First-principles data

Q: What does HSE06 give for C on O's site next to interstitial H in alpha-quartz SiO2 [P3221]?
A: The net spin magnetic moment m$_s$ at defect charge +1 is 0 μ_B, the net spin magnetic moment m$_s$ at defect charge 0 is 1 μ_B and the net spin magnetic moment m$_s$ at defect charge -1 is 0 μ_B.